DFT results

HfMgLi$_2$O$_4$ (No. 44) by r2SCAN meta-GGA → magnetic moment 0.00 μB/atom
BaTl$_4$I$_6$ (No. 139) by r²SCAN+rVV10 → magnetic moment 0.00 μB/atom
ordered Cs$_{0.75}$Na$_{0.25}$Ge (No. 63) by r2SCAN meta-GGA → magnetic moment 0.00 μB/atom
RuKO$_3$ (No. 201) by r2SCAN meta-GGA → magnetic moment 0.00 μB/atom
selenium dioxide (No. 26) by r2SCAN meta-GGA → magnetic moment 0.00 μB/atom
ULa$_2$C$_2$ (No. 164) by r²SCAN+rVV10 → magnetic moment 0.00 μB/atom
potassium tellurite (No. 14) by r²SCAN+rVV10 → magnetic moment 0.00 μB/atom
LiAgF4 (C2/m) by r2SCAN meta-GGA → magnetic moment 0.00 μB/atom
O'3-NaNiO2 (C2/m) by r²SCAN+U → magnetic moment 0.00 μB/atom
Sc$_3$YO$_5$ (No. 63) by DFT (PBE) → magnetic moment 0.00 μB/atom
Fe$_2$AsSe$_3$ (No. 6) by r2SCAN meta-GGA → magnetic moment 0.00 μB/atom
CrBaO$_2$F (No. 63) by r²SCAN+rVV10 → magnetic moment 0.00 μB/atom
BiBaH (No. 139) by r²SCAN+rVV10 → magnetic moment 0.00 μB/atom
LaBa$_2$N$_2$ (No. 166) by rev-vdW-DF2 → magnetic moment 0.00 μB/atom
ZrUCs$_2$O$_6$ (No. 225) by DFT-LDA → magnetic moment 0.00 μB/atom
Rb$_2$I$_2$ClF$_3$ (No. 6) by r²SCAN+rVV10 → magnetic moment 0.00 μB/atom
LiRuF6 (P-31c) by r2SCAN meta-GGA → magnetic moment 0.00 μB/atom
ZnCuZr (No. 91) by r2SCAN meta-GGA → magnetic moment 0.42 μB/atom
Be$_2$KCN$_3$ (No. 63) by r²SCAN+rVV10 → magnetic moment 0.00 μB/atom
IrCa$_2$H$_6$ (No. 225) by r2SCAN meta-GGA → magnetic moment 0.00 μB/atom
NH$_4$HCO$_2$ (No. 7) by r²SCAN+rVV10 → magnetic moment 0.00 μB/atom
UCo$_2$O$_6$ (No. 162) by r²SCAN+U → magnetic moment 0.00 μB/atom
RhBa$_2$H$_5$ (No. 129) by r2SCAN meta-GGA → magnetic moment 0.00 μB/atom
GaNaS$_2$ (No. 15) by vdW-DF3-opt2 → magnetic moment 0.00 μB/atom
Mn$_2$K$_7$O$_6$I$_3$ (No. 8) by r2SCAN meta-GGA → magnetic moment 0.00 μB/atom
BiSbBr$_2$ (No. 12) by r²SCAN+D4 → magnetic moment 0.00 μB/atom
InZn$_3$KO$_5$ (No. 160) by r2SCAN meta-GGA → magnetic moment 0.00 μB/atom
ZrAg$_2$TeO$_6$ (No. 148) by r2SCAN meta-GGA → magnetic moment 0.00 μB/atom
KGe3P3 (Pmc21) by r²SCAN+rVV10 → magnetic moment 0.00 μB/atom
iron tetrapolyvanadate (No. 10) by r²SCAN+U → magnetic moment 0.00 μB/atom
chalcopyrite AgFeSe2 (I-42d) by HSE06 hybrid DFT → magnetic moment 0.00 μB/atom
double perovskite Cs2AgInF6 (Fm-3m) by r2SCAN meta-GGA → magnetic moment 0.00 μB/atom